First-principles data

DFT-r2SCAN run on Ac2AlSn (Fm-3m) finished: unit cell volume (Z = 4) = 532.0 Å³